Calculated properties

Sn2AsSe (P4/mmm)
functional: PBEsol
energy of formation: -0.23 eV per atom

spinel manganese(IV) oxide
functional: B3LYP
energy of formation: -1.76 eV per atom
experiment: MnO2 (phase not stated): formation enthalpy = -520.1 kJ/mol (298 K)

AlBaH5 (P2_1)
functional: r2SCAN
energy of formation: -0.43 eV per atom

ordered Hf0.25Ti0.75N (Pm-3m)
functional: PBEsol
energy of formation: -1.93 eV per atom

Fe3Ca2O8 (C2)
functional: r2SCAN
energy of formation: -2.06 eV per atom

Pb2GaNbO6 (C2), no spin
functional: r2SCAN
energy of formation: -2.05 eV per atom

RhAgCu2 (P4/mmm)
functional: PBE
remark: doubtful: it includes the strain energy of another functional's geometry
energy of formation: 0.13 eV per atom

alpha-bismuth tetratitanate
functional: HSE06
energy of formation: -2.61 eV per atom